Computed values

Cr2HfZrTa2C6 [Pmm2], 1/1 SL
functional: PBEsol
Hf–neighbour distance averaged over the 6 closest atoms: 2.240 Å